Simulation summary

HSE06+D3 run on ordered InTe0.5S2.5 (P-1) finished: calculated E_g = 1.66 eV
r2SCAN shifted to the HSE06 gap run on Li2HgGeF8 (C2/m) finished: n(0) = 1.51, high-frequency dielectric constant ε_∞ = 2.27, refractive index at a wavelength of 589 nm = 1.52, birefringence Δn at long wavelengths = 0.081, optical birefringence at 589 nm = 0.088, Abbe coefficient = 65
PET-OMAD-S+D3(BJ) (machine-learned potential) run on Zn2In2S5 (R3m), isolated sheet, 2 layers finished: cleavage energy E_cl = 0.96 J/m^2
r2SCAN+rVV10 run on P42/mnm MgF2(100)/Pnma SnSe(100) finished: interfacial work of separation = 0.230 J/m^2, shortest film–substrate distance = 2.99 Å, interfacial dipole energy = -0.147 eV
r2SCAN shifted to the HSE06 gap run on Cs3Sb2(NO3)3F6 (C2/c) finished: n(0) = 1.62, high-frequency dielectric constant ε_∞ = 2.64, refractive index at a wavelength of 589 nm = 1.65, birefringence Δn at long wavelengths = 0.064, optical birefringence at 589 nm = 0.074, Abbe coefficient = 32
HSE03 run on L12 titanium trialuminide, -0.5% biaxial strain in the (001) plane finished: lowest optical-branch frequency at the BZ center (negative for an imaginary mode) = 265.9 cm^-1
r2SCAN+SOC run on KCrO3(IO3) (P21/c) finished: spin-splitting energy ΔE (VB) = 0.00 meV, linear-in-k valence-band spin-splitting parameter = 0.00 eV Å, spin splitting of the conduction band = 0.00 meV, k-linear conduction-band spin-splitting coefficient = 0.00 eV Å
r2SCAN run on cobalt mononitride (F-43m), (110) surface plane, no spin finished: surface energy σ = 1.40 J/m^2
MGGAC run on Sb3S2 (R-3m) finished: density of electronic states g(E) within roughly 0.2 eV on either side of the Fermi level = 0.501 states/eV per atom
r2SCAN run on Al2CS (I-42d), hole self-trapping (remark: no self-trapped carrier was found) finished: self-trapping energy E_ST = 0.00 eV
r2SCAN+rVV10 run on C22H25NO5S (P1) finished: energy spacing of the two uppermost valence bands = 0.23 eV
r2SCAN+rVV10 run on Cd3BeTe4 (I-42m) finished: constant-volume specific heat capacity at 298 K = 0.220 J/g·K